Calculated properties

According to r2SCAN meta-GGA, TiNbZn6 in P4/mmm, tetragonal has an electronic DOS at the Fermi energy of 0.40 per eV per atom.

According to RPA+ on HSE06's orbitals, migration of the Cl interstitial in 4H-SiC (1+ charge state) (remark: this method missed its lab check) has an activation energy for migration in the (0 0 1) plane of 2.06 eV.

At the r²SCAN+rVV10 level, the V(100)/single-layer α-In2Se3 (octahedral In down) contact (remark: the sheet didn't stay whole) shows an unrelaxed W_sep of 6.49 J/m2, an equilibrium interlayer distance d_eq of 1.42 Å, a WF of the contact of 4.07 eV and a vacuum level (VL) shift due to the added sheet of 0.192 eV.

According to r2SCAN meta-GGA, Ca3InP3 in Pnma (at 300 K) has a cubic anharmonicity of the forces at classical thermal amplitudes as a percentage of the harmonic term of 19, a 4ph percentage of the scattering rate of heat-carrying modes of 7 and a percentage of lattice thermal conductivity from wave-like tunnelling of 11.

According to r²SCAN+U, YCrMoO6 in P-31c, trigonal has a magnetic Curie temperature of 16 K, a T_MFA of 24 K, a θ_CW of 24 K, a magnon band width of 6.2 meV, a spin wave stiffness parameter D_sw of 13 meV Å² and a micromagnetic exchange stiffness of 0.14 pJ/m.

According to r²SCAN+U, Ca4Mn2O7 in Cmce, orthorhombic (at a temperature of 300 K) has a lattice thermal conductivity of 3.1 W/m-K, a monoisotopic lattice thermal conductivity of 3.1 W/m-K, a lattice thermal conductivity at a grain size of 100 nm of 2.4 W/m-K, a lattice contribution to the thermal diffusivity of 1.2 mm²/s, a ρc_v of 2.67 MJ/(m³ K) and a heat-capacity-weighted mean anharmonic linewidth relative to frequency (%) of 4.7.

At the r²SCAN+rVV10 level, the (30-1) surface plane of Be2Ge2As3P in C2, monoclinic shows a γ_surf of 1.1 J/m2.

At the r²SCAN+rVV10 level, Cd3Ge2Te3Se2 in R3m, rhombohedral shows a cell volume per atom of 29 Å³ per atom.

According to r²SCAN+rVV10, InGeSe3 in P-31m, trigonal has a net spin moment of 0.0 μB per atom.

At the r2SCAN meta-GGA level, Ti2NiN in Cmcm, orthorhombic shows a C_abs/V of a small sphere in water (400–700 nm) of 13 μm²/μm³ and a C_abs/V of a small sphere in water (700–1350 nm) of 5.4 μm²/μm³.

At the r2SCAN meta-GGA level, Na3Ca3InP4 in P6_3mc, hexagonal (remark: signs depend on the cell's orientation) shows a piezoelectric strain coefficient d15 of 7.3 pC/N, a piezoelectric strain coefficient d31 of 4.1 pC/N and a piezoelectric strain coefficient d33 of -6.3 pC/N.

According to r²SCAN+rVV10, CsTlZnI4 in P2_1/m, monoclinic has a VBM-referenced center of mass of the occupied Zn 3d partial DOS of -6.10 eV, an iodine 5p occupation number per atom of 5.5 and a VBM-referenced center of mass of the occupied I 5p partial DOS of -1.25 eV.